r²SCAN gives Ag4Zn2Si2Se3S5 (P1) an average electron effective mass of 0.19 m_0.

r²SCAN predicts that a (10-12)-oriented NaCrTe2 surface (P63/mmc) has a work function φ of 4.48 eV.

r2SCAN+SOC gives a (0 0 1)-oriented Ti2Ga surface (Cmcm) (9.1 Å film) a theoretical band gap of 0.00 eV.

r²SCAN predicts that Ti7WN8 (Fm-3m) has an interband ε2 at 0.5 eV of 139, an interband ε2 at 0.75 eV of 39, an interband ε2 at 1 eV of 17, an interband ε2 at 1.25 eV of 11, an interband ε2 at 1.5 eV of 7.3 and an interband ε2 at 2 eV of 3.0.

GGA-PBEsol predicts that Ag2Cu2TiSe4 (I-42m) has a Debye temperature ΘD from the average sound velocity of 231.1 K.

r2SCAN+rVV10 with HSE06 band edges predicts that a ZnSnF6 (11-20)/TiO2 (100) [P42/mnm] junction has a valence band lineup (ZnSnF6 measured from TiO2) of -2.68 eV and a conduction band lineup (ZnSnF6 measured from TiO2) of 0.274 eV.

r2SCAN+U gives Ca2ScCrO6 (P21/c) a compression modulus of 171 GPa.

r2SCAN with HSE06 band edges predicts that an oxygen self-interstitial in lanthanum vanadate (P21/c) has a ZPL for capture of a valence-band hole (initial charge state -2) of 2.92 eV, a relaxation energy for hole capture in charge state -2 of 1.35 eV, a ⟨ħω⟩ (h⁺ capture, initial q = -2) of 49 meV, a lower limit of the Huang-Rhys parameter for hole capture at q = -2 of 27.3, a classical barrier for nonradiative hole capture in charge state -2 of 0.46 eV and an emission peak energy for radiative hole capture in charge state -2 of 1.57 eV.

r²SCAN predicts that Zr3Pt3ZnIn2 (Amm2) (remark: metallic, and in good metals electrons carry most of the heat) has a B/G ratio of 2.31, a longitudinal elastic wave velocity (vl) of 4.57 km s⁻¹, a shear wave velocity of 2.39 km s⁻¹, a mean acoustic wave velocity of 2.68 km s⁻¹, a Debye temperature θD of 300 K and a theoretical minimum κL of 0.74 W m-1 K-1.

r2SCAN+U predicts that NaCoF3 (Cmcm) has a theoretical band gap of 3.84 eV.

r²SCAN gives Ti6PdGe2 (P-62m) a mean Ti Bader volume of 12.5 Å3, a mean Pd Bader volume of 24.9 Å3 and a mean Ge Bader volume of 24.1 Å3.

MACE-MPA-0 (machine-learned potential) predicts that Pt3CuGe6 (R-3m) has a volume of 18.0 Å3/atom.

r2SCAN+rVV10 gives TbMg (110) on Si2N2O (110) (remark: this method failed a lab check: work of separation) a W_sep of 2.46 J m-2.

r²SCAN gives Cr2Ge (P-62m) a crystal density of 6.41 g/cm^3, a cohesive energy per atom of 3.60 eV atom⁻¹ and a total density of states (TDOS) at EF of 0.477 per eV per atom.

r2SCAN+rVV10 with HSE06 band edges predicts that fluorine on the tellurium site in ordered Cd0.5Zn0.5Te (Cm) (site 2a at 0.05 0 0.7, in the growth that favours it most) has a ΔEf(q = +1) with the Fermi energy at the VBM of 0.65 eV, a ΔEf(q = 0) with the Fermi energy at the VBM of 1.93 eV and a ΔEf(q = -1) with the Fermi energy at the VBM of 2.59 eV.

r2SCAN+rVV10 gives LiBaHoTe3 (Cmcm) an electron density-of-states effective mass of 0.46 m_0, a Nc at 300 K of 7.9e+18 cm⁻³, a splitting between the lowest and second-lowest conduction bands of 0.49 eV, a hole effective mass mp* of 0.52 m_0, a hole density-of-states effective mass of 0.64 m_0 and a Nv at 300 K of 1.3e+19 cm⁻³.